HfNiSi3 in Cmmm, (100) surface, 7.7 Å film
functional: HSE06
work function Φ: 4.5 eV

Zn<sub>5</sub>Au(10-10) in P-62m, film 12.4 angstroms in thickness
functional: r²SCAN
work function Φ: 3.9 eV